DFT results

With r2SCAN+rVV10, we obtain for AcTe2Tl (R-3m, rhombohedral) a formation enthalpy of -1.33 eV atom⁻¹.

With DFT-r2SCAN, we obtain for GeKSe4Sm (P2_1, monoclinic) a formation enthalpy of -1.33 eV atom⁻¹.

Calculations on Nb5ZnZr2 (R-3m, rhombohedral) with DFT-r2SCAN yield a net spin moment of 0.00 Bohr magnetons per atom.

Calculations on GeLi2MgO4 (P2/c, monoclinic) with HSE06, on the structure from r2SCAN yield an ε_∞ (HSE06) of 3.21.